r2SCAN run on cubic CaInNi4 (F-43m) finished: field gradient Vzz (Ca) = 0.00 ×10²¹ V/m², field gradient Vzz (Ni) = -1.70 ×10²¹ V/m², field gradient's asymmetry (Ni) = 0.00, quadrupole coupling size (Ni) = 6.67 MHz, highest NQR line (Ni) = 3.34 MHz, field gradient Vzz (In) = 0.00 ×10²¹ V/m²
r2SCAN+D3(BJ) run on trigonal PtS8SnZr2 (P3m1), using the Zr2SnPtSe8 cell parameters finished: calculated band gap = 1.0 eV
r2SCAN+U run on monoclinic LaO6Sr2W (C2/m) finished: bulk modulus = 132 GPa
MGGAC run on rhombohedral IrRbSe2 (R3m) finished: hole mass (harmonic mean over directions) = 1.094 m_e
r2SCAN run on monoclinic Ir2O5 (C2/c) finished: mean Bader basin volume (Ir) = 11.3 Å³, mean Bader basin volume (O) = 10.3 Å³
HSE06 run on Na3MnCr3Se8 (R-3m) finished: calculated band gap = 0.1 eV
r2SCAN run on LiSc2NbO6 (R3), +4.5% biaxial strain in the (0001) plane, other dimensions held finished: energy relative to the unstrained cell = 47.13 meV/atom, mean in-plane stress, positive in tension = 13.32 GPa
HSE06 run on Sc2Se3 (Fddd), Hf on Sc's site, site 16g at 0.12 0.12 0.04 (remark: further charges may be stable) finished: transition level above valence band (+1/0) = 1.44 eV, transition level below conduction band (+1/0) = 0.02 eV
HSE06 run on Rb2PdF2I2 (Pmm2) finished: calculated smallest direct gap = 2.009 eV
r2SCAN run on U6Mn (I4/mcm) finished: plasma frequency = 2.41 eV, rms Fermi velocity = 1.52 ×10⁵ m/s, resistivity times mean free path = 14.6 ×10⁻¹⁶ Ω m², lowest plasma frequency = 2.14 eV, highest plasma frequency = 2.86 eV, resistivity times mean free path along best axis = 11.1 ×10⁻¹⁶ Ω m²
r2SCAN run on orthorhombic BaMn2NP (Cmcm) finished: energy above hull = 24 meV/atom, cohesive energy = 4.18 eV/atom, density = 5.18 g/cm³
HSE06 run on LiNbIrAl (P-42m), -1.6% biaxial strain in the (100) plane finished: volume = 14 Å³ per atom